compound & space group & theory & remark & magnetic moment [μB per formula unit] \\
\hline
monoclinic GeIBr$_{2}$ & C2/m, no. 12 & r2SCAN+rVV10 & - & 0.00 \\
AgOCN & P21/m & optB86b-vdW & - & 0.00 \\
cubic perovskite BaRuO$_{3}$ & - & HSE & - & 2.00 \\
Ba2SrRuS6 & R-3 & AM05 & not the ground state & 2.64 \\